DFT results

Task: estimate the DFT (LDA) result for M-yttrium tantalate.
Answer: cell volume (Z = 4) 281.7 Å³ and volume per atom 11.74 Å³

Task: estimate the DFT-r2SCAN result for BeCo3Sc2 in R-3m, no. 166.
Answer: cell volume (hexagonal axes) 242.1 Å³ and number of formula units Z 3

Task: estimate the DFT-PBE result for lithium orthotellurate in R-3, no. 148.
Answer: cell volume (hexagonal axes, Z = 3) 411.8 Å³ and volume per atom 10.56 Å³

Task: estimate the DFT-PBEsol result for GaRu2LaGe in I4mm, no. 107.
Answer: cell volume (10 atoms) 183.4 Å³ and volume per atom 18.34 Å³

Task: estimate the DFT-r2SCAN result for Pb3SnTe4 in Pm-3m, no. 221.
Answer: cell volume (8 atoms) 274.1 Å³

Task: estimate the DFT-r2SCAN result for PbHfZr2Ba4O12 in I4/mmm, no. 139.
Answer: cell volume 599.5 Å³, number of formula units Z 2 and volume per atom 14.99 Å³

Q: What does optPBE-vdW give for L12 Rh3Ti?
A: The cell volume is 57.38 Å³ and the number of atoms in the cell is 4.

Task: estimate the DFT-r2SCAN result for Ti11PbN11 in P4/nmm, no. 129.
Answer: cell volume 500.5 Å³, number of atoms in the cell 46 and volume per atom 10.88 Å³